Computed values

CoNiW2As4 (space group No. 164) / HSE06 / unit-cell volume (8 atoms): 118.2 Å³
YMoAlC (space group No. 62) / r²SCAN / unit-cell volume (32 atoms): 517.1 Å³
WP (tungsten phosphide) (space group No. 187) / r²SCAN / unit-cell volume (2 atoms): 28.92 Å³
Li3Mg3Ag2 (space group Amm2) / GGA-PBEsol / unit-cell volume: 288.3 Å³ / number of atoms in the cell: 16
NbWO4 (space group Cmmm) / optB86b-vdW / unit-cell volume (12 atoms): 137.8 Å³ / volume per atom: 11.48 Å³
MnFePt2Ni7 (space group Cm) / r²SCAN / unit-cell volume: 263.0 Å³ / number of formula units Z: 2
Mn2Pd2Au (space group C2/m) / r²SCAN / unit-cell volume (10 atoms): 153.5 Å³
Li4SnS4 (space group I-4) / r²SCAN / unit-cell volume (18 atoms): 383.8 Å³
CsTaO3 (cesium tantalate) (space group No. 221) / GGA-PBEsol / unit-cell volume: 68.49 Å³ / number of formula units Z: 1 / volume per atom: 13.70 Å³
NbI5 (niobium pentaiodide) (space group No. 2) / vdW-DF3-opt2 / unit-cell volume: 447.0 Å³ / number of formula units Z: 2
Ca2BiSb2 (space group Immm) / HSE06 / unit-cell volume (Z = 2): 304.2 Å³
Pa2OsAs (space group No. 166) / GGA-PBEsol / unit-cell volume (hexagonal axes): 273.6 Å³ / number of atoms in the cell: 12
Be2Br3Cl (space group No. 1) / LDA / unit-cell volume: 140.9 Å³ / number of formula units Z: 1
BaHgBiH (space group No. 129) / mBEEF / unit-cell volume: 212.5 Å³ / number of atoms in the cell: 8
CsAgSe4 (space group No. 19) / SevenNet-l3i5 (machine-learned potential) / unit-cell volume: 797.8 Å³ / number of formula units Z: 4
Te2MoO9 (space group P-3m1) / GGA-PBEsol / unit-cell volume (12 atoms): 162.3 Å³
Zr2NbSi2 (space group No. 12) / r²SCAN / unit-cell volume: 366.6 Å³ / number of formula units Z: 4
Tc (technetium) (space group No. 229) / MACE-MPA-0 (machine-learned potential) / unit-cell volume: 29.26 Å³ / number of atoms in the cell: 2 / volume per atom: 14.63 Å³
SrPbGeO5 (space group No. 15) / r²SCAN / unit-cell volume: 460.2 Å³ / number of atoms in the cell: 32
MoP (space group Pnma) / GGA-PBEsol / unit-cell volume (Z = 4): 113.3 Å³
MgAuSb (space group No. 216) / GGA-PBEsol / unit-cell volume: 268.5 Å³ / number of atoms in the cell: 12
Ag3Si (space group No. 194) / MACE-MPA-0 (machine-learned potential) / unit-cell volume: 136.1 Å³ / number of atoms in the cell: 8
CaNi2SiP (space group No. 129) / r²SCAN / unit-cell volume (Z = 2): 143.3 Å³
Si3C (space group No. 164) / r²SCAN / unit-cell volume: 117.7 Å³ / number of formula units Z: 2 / volume per atom: 14.72 Å³
Al2Ga2SbAs3 (space group No. 6) / GFN1-xTB (tight binding) / unit-cell volume: 190.7 Å³ / number of formula units Z: 1
Sc11Cu4Al9 (space group Cmmm) / r²SCAN / unit-cell volume (48 atoms): 878.9 Å³ / volume per atom: 18.31 Å³
SrCaPt (space group No. 62) / HSE06 / unit-cell volume: 346.2 Å³ / number of formula units Z: 4
Sc2Ge3Se6 (space group No. 160) / LDA / unit-cell volume (hexagonal axes): 722.6 Å³ / number of atoms in the cell: 33
Rb3VCO8 (space group No. 8) / HSE06 / unit-cell volume: 445.5 Å³ / number of formula units Z: 2
RbBa2P5O15 (space group No. 7) / HSE06 / unit-cell volume (46 atoms): 710.7 Å³ / volume per atom: 15.45 Å³
BaAg2ZrTe4 (space group No. 35) / PET-OMAD-S (machine-learned potential) / unit-cell volume (Z = 2): 528.2 Å³
Sn4GeSi3 (space group No. 160) / r²SCAN / unit-cell volume (hexagonal axes): 661.1 Å³ / number of atoms in the cell: 24